Simulation summary

| compound | symmetry | method | result |
|---|---|---|---|
| V$_3$Se$_2$S$_2$ | C2/m, #12 | r2SCAN | elastic constant C$_{46}$ 10.2 GPa |
| Sc2Ru3Ir | P63/mmc | r2SCAN | elastic constant C$_{11}$ 328 GPa; elastic constant C$_{12}$ 193 GPa; elastic constant C$_{13}$ 140 GPa; elastic constant C$_{33}$ 328 GPa; elastic constant C$_{44}$ 54.0 GPa |
| ScNi$_6$Al$_6$ intermetallic | Immm, #71 | r2SCAN | elastic constant C$_{11}$ 299 GPa; elastic constant C$_{12}$ 73.5 GPa; elastic constant C$_{13}$ 88.9 GPa; elastic constant C$_{22}$ 341 GPa; elastic constant C$_{23}$ 70.9 GPa; elastic constant C$_{33}$ 308 GPa |
| C$_5$H$_5$Cs | Pnma, #62 | r2SCAN+rVV10 | elastic constant C$_{44}$ 0.8 GPa; elastic constant C$_{55}$ 5.6 GPa; elastic constant C$_{66}$ 4.4 GPa |
| Ca2AgAu | Pmc21 | r2SCAN | elastic constant C$_{11}$ 73.4 GPa; elastic constant C$_{12}$ 40.3 GPa; elastic constant C$_{13}$ 38.7 GPa; elastic constant C$_{22}$ 71.2 GPa; elastic constant C$_{23}$ 30.9 GPa; elastic constant C$_{33}$ 57.1 GPa |
| Fe$_2$Co$_3$Ni intermetallic | Cmmm, #65 | r2SCAN | elastic constant C$_{11}$ 366 GPa; elastic constant C$_{12}$ 73.3 GPa; elastic constant C$_{13}$ 172 GPa; elastic constant C$_{22}$ 361 GPa; elastic constant C$_{23}$ 164 GPa; elastic constant C$_{33}$ 271 GPa |
| lithium tantalum oxide Li$_8$Ta$_2$O$_9$ | P$\bar{1}$, #2 | r2SCAN | elastic constant C$_{44}$ 90.0 GPa; elastic constant C$_{55}$ 50.1 GPa; elastic constant C$_{66}$ 75.5 GPa; elastic constant C$_{14}$ 9.1 GPa; elastic constant C$_{15}$ 4.9 GPa; elastic constant C$_{16}$ 0.9 GPa |
| CaBiB$_2$O$_6$ | R$\bar{3}$, #148 | r2SCAN | elastic constant C$_{11}$ 208 GPa; elastic constant C$_{12}$ 80.3 GPa; elastic constant C$_{13}$ 72.0 GPa; elastic constant C$_{33}$ 117 GPa; elastic constant C$_{44}$ 48.9 GPa; elastic constant C$_{14}$ 20.6 GPa |
| Hf2WGa2 | P4/mbm | r2SCAN | elastic constant C$_{11}$ 279 GPa; elastic constant C$_{12}$ 141 GPa; elastic constant C$_{13}$ 103 GPa; elastic constant C$_{33}$ 247 GPa; elastic constant C$_{44}$ 130 GPa; elastic constant C$_{66}$ 109 GPa |
| Cu2CdSnTeSe3 | Cm | r2SCAN+rVV10 | elastic constant C$_{11}$ 96.0 GPa; elastic constant C$_{12}$ 33.3 GPa; elastic constant C$_{13}$ 51.2 GPa; elastic constant C$_{22}$ 94.6 GPa; elastic constant C$_{23}$ 51.8 GPa; elastic constant C$_{33}$ 76.6 GPa |
| CrRh$_2$Ir intermetallic | P4/mmm, #123 | r2SCAN | elastic constant C$_{11}$ 408 GPa; elastic constant C$_{12}$ 173 GPa; elastic constant C$_{13}$ 174 GPa; elastic constant C$_{33}$ 434 GPa; elastic constant C$_{44}$ 203 GPa; elastic constant C$_{66}$ 205 GPa |
| yttrium aluminum oxide Y$_4$Al$_4$O$_{11}$ | Pm, #6 | r2SCAN | elastic constant C$_{46}$ 1.6 GPa |
| MgCaSrSbAs | Cmc2$_1$, #36 | r2SCAN+rVV10 | elastic constant C$_{11}$ 97.1 GPa; elastic constant C$_{12}$ 34.4 GPa; elastic constant C$_{13}$ 20.4 GPa; elastic constant C$_{22}$ 81.1 GPa; elastic constant C$_{23}$ 17.6 GPa; elastic constant C$_{33}$ 74.6 GPa |
| Mg$_6$Ni intermetallic | P$\bar{1}$, #2 | r2SCAN | elastic constant C$_{11}$ 90.8 GPa; elastic constant C$_{12}$ 18.7 GPa; elastic constant C$_{13}$ 29.0 GPa; elastic constant C$_{22}$ 94.4 GPa; elastic constant C$_{23}$ 23.5 GPa; elastic constant C$_{33}$ 91.6 GPa |
| calcium silver silicide Ca$_2$AgSi$_3$ | Fddd, #70 | r2SCAN | elastic constant C$_{11}$ 187 GPa; elastic constant C$_{12}$ 50.3 GPa; elastic constant C$_{13}$ 23.0 GPa; elastic constant C$_{22}$ 188 GPa; elastic constant C$_{23}$ 22.4 GPa; elastic constant C$_{33}$ 91.0 GPa |
| YOS | Cmce, #64 | r2SCAN | elastic constant C$_{11}$ 174 GPa; elastic constant C$_{12}$ 56.8 GPa; elastic constant C$_{13}$ 56.4 GPa; elastic constant C$_{22}$ 214 GPa; elastic constant C$_{23}$ 81.7 GPa; elastic constant C$_{33}$ 217 GPa |